formula & symmetry & case & method & result \\
\hline
ZnRhMg & No. 139 & - & PBEsol+DMFT & Sommerfeld constant 3.132 mJ/(mol K²) \\
Al$_{9}$Ca$_{2}$Sr$_{3}$ & No. 166 & - & r²SCAN & energy above the convex hull 15 meV per atom; cohesion energy 3.30 eV/atom; DOS at E$_{F}$ 0.38 per eV per atom; unenhanced Sommerfeld coefficient γ 12.5 mJ/(mol K²); crystal density 2.89 g/cm3 \\
Ta5W4Ru & P4/mmm & - & r²SCAN & energy above the convex hull 13 meV per atom; cohesion energy 7.99 eV/atom; DOS at E$_{F}$ 0.47 per eV per atom; unenhanced Sommerfeld coefficient γ 11.1 mJ/(mol K²); crystal density 17.43 g/cm3; E$_{form}$ (SOC) -0.200 eV/atom \\
InAgZrMg & No. 47 & - & r²SCAN & energy above the convex hull 105 meV per atom; cohesion energy 3.39 eV/atom; DOS at E$_{F}$ 0.55 per eV per atom; unenhanced Sommerfeld coefficient γ 5.16 mJ/(mol K²); crystal density 6.83 g/cm3 \\
La4BiAs3 & Pmmm & - & r²SCAN+rVV10 & energy above the convex hull 37 meV per atom; cohesion energy 5.25 eV/atom; DOS at E$_{F}$ 0.04 per eV per atom; unenhanced Sommerfeld coefficient γ 0.88 mJ/(mol K²); crystal density 6.59 g/cm3; E$_{form}$ (SOC) -1.668 eV/atom \\
Pd$_{6}$Ca$_{5}$P$_{6}$ & No. 51 & - & r²SCAN & energy above the convex hull 1 meV per atom; cohesion energy 4.34 eV/atom; DOS at E$_{F}$ 0.34 per eV per atom; unenhanced Sommerfeld coefficient γ 13.6 mJ/(mol K²); crystal density 5.32 g/cm3 \\
Rh$_{5}$ZrAs & No. 123 & - & r²SCAN & energy above the convex hull 26 meV per atom; cohesion energy 5.73 eV/atom; DOS at E$_{F}$ 0.64 per eV per atom; unenhanced Sommerfeld coefficient γ 10.57 mJ/(mol K²); crystal density 10.53 g/cm3 \\
Ni$_{4}$PdS$_{8}$(001) & No. 216 & 9.4-Å-thick slab & PBEsol+DMFT & Sommerfeld constant 17.95 mJ/(mol K²) \\
AlRhPt$_{2}$ & No. 123 & - & PBEsol+DMFT & Sommerfeld constant 6.300 mJ/(mol K²) \\
Pr2NiO4 & P42/ncm & - & r²SCAN+U & C$_{V}$ at 50 K 27.3 J/(mol K); C$_{V}$ at 100 K 70.0 J/(mol K); C$_{V}$ at 200 K 122.5 J/(mol K); C$_{V}$ at 298 K 144.9 J/(mol K); C$_{V}$ at 600 K 165.9 J/(mol K); C$_{V}$ at 1000 K 171.5 J/(mol K) \\
BiAg$_{2}$GeSe$_{4}$ & No. 31 & - & r²SCAN+rVV10 & energy above the convex hull 123 meV per atom; cohesion energy 3.13 eV/atom; DOS at E$_{F}$ 0.23 per eV per atom; unenhanced Sommerfeld coefficient γ 4.32 mJ/(mol K²); crystal density 6.64 g/cm3; E$_{form}$ (SOC) -0.161 eV/atom \\
Sn$_{2}$Ta & No. 70 & - & PBEsol, harmonic & edge ratio ν$_{high}$/ν$_{low}$ of the lowest-frequency vibrational band gap calculated with PBEsol (1 if no gap opens) 1; PBEsol zero-point energy 22.4 meV per atom; phonon entropy at 298 K calculated with the PBEsol functional 122.1 J/(mol K) \\